ScNiP (space group Pnma) / DFT (r2SCAN) / volume of the unit cell: 166.0 Å³ / number of formula units Z: 4
FeF3 (space group Fd-3m) / r2SCAN+U / unit cell volume (Z = 16): 1113 Å³ / volume per atom: 17.39 Å³
tetragonal ScPbO2Cl (space group I4mm) / DFT (r2SCAN) / cell volume V: 179.7 Å³ / number of atoms in the cell: 10
monoclinic AlIrBr6 (space group C2) / r2SCAN+rVV10 / volume of the unit cell: 423.8 Å³ / number of atoms in the cell: 16
rhombohedral KRuO3 (space group R-3) / DFT (r2SCAN) / cell volume (hexagonal axes): 436.5 Å³ / number of atoms in the cell: 30
monoclinic AgBiW2O8 (space group C2/m) / DFT (PBEsol) / volume of the unit cell (48 atoms): 635.4 Å³
orthorhombic CaIrSn2 (space group Cmcm) / DFT (r2SCAN) / cell volume V: 356.0 Å³ / number of atoms in the cell: 16
InAl6Sb3As4 (space group C2/m) / DFT-LDA / unit cell volume (28 atoms): 572.3 Å³ / volume per atom: 20.44 Å³